{"compound": "TlSe-type InGaSe2", "space_group": "I4/mcm", "method": "LDA", "volume of the conventional unit cell [Å³]": 381.4, "number of formula units Z": 4}
{"compound": "O6S2TeY6", "space_group": "P-31m, trigonal", "method": "MACE-MPA-0 (machine-learned potential)", "cell volume V (15 atoms) [Å³]": 264.3}
{"compound": "AgC2GeMo4", "space_group": "P-6m2, hexagonal", "method": "GGA-PBEsol", "volume of the conventional unit cell [Å³]": 107.1, "number of atoms in the cell": 8}
{"compound": "CdTe6Zn5", "space_group": "P3m1, trigonal", "method": "MACE-MPA-0 (machine-learned potential)", "volume of the conventional unit cell [Å³]": 371.5, "number of atoms in the cell": 12, "volume per atom [Å³]": 30.95}
{"compound": "Mo2Nb3Ru", "space_group": "Cmmm, orthorhombic", "method": "r²SCAN", "conventional cell volume [Å³]": 392.9, "number of formula units Z": 4, "volume per atom [Å³]": 16.37}
{"compound": "SrZnC2O6", "space_group": "R-3", "method": "GGA-PBEsol", "volume of the unit cell (hexagonal axes) [Å³]": 344.4, "number of atoms in the cell": 30}
{"compound": "FeSi4As3P", "space_group": "P1", "method": "r²SCAN", "volume of the conventional unit cell (Z = 1) [Å³]": 156.3}
{"compound": "CoFe6Ge", "space_group": "C2/m, monoclinic", "method": "GGA-PBEsol", "cell volume V [Å³]": 178.6, "number of atoms in the cell": 16, "volume per atom [Å³]": 11.16}
{"compound": "aluminum antimonate", "space_group": "I4_1md, tetragonal", "method": "HSE", "conventional cell volume (Z = 4) [Å³]": 243.8}
{"compound": "AlAu2Ta", "space_group": "P6_3/mmc, hexagonal", "method": "HSEsol", "cell volume (Z = 2) [Å³]": 136.7, "volume per atom [Å³]": 17.08}
{"compound": "Zr6VSb2", "space_group": "P-62m", "method": "GGA-PBEsol", "unit cell volume (9 atoms) [Å³]": 189.7}
{"compound": "Ag4Cl5F3", "space_group": "Pm, monoclinic", "method": "GGA-PBEsol", "unit-cell volume (12 atoms) [Å³]": 240.7}
{"compound": "As2IrMgSe6", "space_group": "P2_1, monoclinic", "method": "r²SCAN+rVV10", "cell volume (80 atoms) [Å³]": 1717, "volume per atom [Å³]": 21.46}
{"compound": "As3PSi2Zn2", "space_group": "C2, monoclinic", "method": "HSE", "conventional cell volume [Å³]": 335.7, "number of formula units Z": 2}
{"compound": "CdPbS2", "space_group": "Cm, monoclinic", "method": "rev-vdW-DF2", "volume of the conventional unit cell (8 atoms) [Å³]": 190.9}
{"compound": "B2CoNiSc", "space_group": "I-4m2, tetragonal", "method": "r²SCAN", "unit cell volume (10 atoms) [Å³]": 100.4}
{"compound": "gadolinium orthogallate", "space_group": "R3c, rhombohedral", "method": "GGA-PBEsol", "cell volume (hexagonal axes, 30 atoms) [Å³]": 337.4, "volume per atom [Å³]": 11.25}
{"compound": "I2Mg3Se2", "space_group": "R-3m, rhombohedral", "method": "r²SCAN", "unit cell volume (hexagonal axes) [Å³]": 560.3, "number of atoms in the cell": 21}
{"compound": "HfLu2O5", "space_group": "C2/c, monoclinic", "method": "r²SCAN", "unit cell volume (32 atoms) [Å³]": 433.7, "volume per atom [Å³]": 13.55}
{"compound": "LaRh2B2C", "space_group": "I4/mmm", "method": "GGA-PBEsol", "unit cell volume [Å³]": 152.2, "number of formula units Z": 2, "volume per atom [Å³]": 12.69}
{"compound": "Ba2Pt6GaSi", "space_group": "R-3m", "method": "r²SCAN", "cell volume V (hexagonal axes, 30 atoms) [Å³]": 640.8}
{"compound": "AuInSc2", "space_group": "P4/mmm, tetragonal", "method": "HSE", "unit-cell volume (Z = 1) [Å³]": 84.15}
{"compound": "CoIn2Sc3", "space_group": "P4/mmm, tetragonal", "method": "GGA-PBEsol", "unit cell volume (Z = 1) [Å³]": 115.9, "volume per atom [Å³]": 19.32}
{"compound": "AlO8Te2V", "space_group": "P2_1/c, monoclinic", "method": "GGA-PBE", "conventional cell volume [Å³]": 672.0, "number of formula units Z": 4}